Simulation summary

Cr3P in I-4 was studied in r²SCAN, where its total magnetic moment per formula unit equals 0.00 μB.
RbMg3AuTe4 in R-3m, rhombohedral was studied in HSEsol, where its total magnetic moment per formula unit equals 0.00 μB.
PrPt4B in P6/mmm, hexagonal was studied in r²SCAN (remark: 4f moments left out), where its total magnetic moment per formula unit equals 0.00 μB.
Na2Sc4Pd5 in I4/mmm, tetragonal was studied in r²SCAN+rVV10, where its total magnetic moment per formula unit equals 0.00 μB.
Ti3Co6NiPt2 in C2/m, monoclinic was studied in GGA-PBEsol (remark: another spin order may be lower), where its total magnetic moment per formula unit equals 4.53 μB.
BaCaMn2O6 in C222_1, orthorhombic was studied in GGA-PBEsol, where its total magnetic moment per formula unit equals 0.00 μB.
poitevinite (CuSO4·H2O) was studied in r²SCAN, where its total magnetic moment per formula unit equals 0.00 μB.
Ce3NpO8 in R-3m, rhombohedral was studied in r²SCAN (remark: the magnetic order is undecided), where its total magnetic moment per formula unit equals 3.0 μB.
Within r²SCAN, SrCa2PbO in Pmma is found to have a total magnetic moment per formula unit of 0.00 μB.
CuFe2(P2O7)2 in P2_1/c, monoclinic was studied in r²SCAN+U, where its total magnetic moment per formula unit equals 9.00 μB.
CuRhS2 in P3m1 was studied in r²SCAN, where its total magnetic moment per formula unit equals 0.00 μB.
Mn4CoPtNi2 in P4mm, tetragonal was studied in GGA-PBE (remark: another spin order may be lower), where its total magnetic moment per formula unit equals 17.99 μB.
Within GGA-PBEsol, MnFe2In3 in P4/mmm, tetragonal (remark: not the ground state) is found to have a total magnetic moment per formula unit of 7.61 μB.
Within GGA-PBEsol, CoPd7 in I4/mmm, tetragonal is found to have a total magnetic moment per formula unit of 4.29 μB.
Ca2PdSi in P2_1/m, monoclinic was studied in r²SCAN, where its total magnetic moment per formula unit equals 0.00 μB.
Mg2Ta2Ru3Pt in P4_2/mcm, tetragonal was studied in GGA-PBE, where its total magnetic moment per formula unit equals 0.00 μB.